[r²SCAN+rVV10 with HSE06 band edges] hexagonal zirconium disulfide (space group P63mc, hexagonal), Sc(Zr) center (remark: further charges may be stable): acceptor level (0/-) above E_v = 0.03 eV, acceptor level (0/-) below E_c = 1.76 eV
[r²SCAN+rVV10] rhombohedral CsReCl6 (space group R-3, rhombohedral): saturation magnetization = 0.11 T, spin polarization at the Fermi level = 100 %